r2SCAN predicts that orthorhombic TbNiGe3 (space group Cmmm) has an elastic constant (C11) of 198 GPa, an elastic constant (C12) of 67.3 GPa, an elastic constant (C13) of 49.2 GPa, an elastic constant (C22) of 263 GPa, an elastic constant (C23) of 52.5 GPa and an elastic constant (C33) of 186 GPa.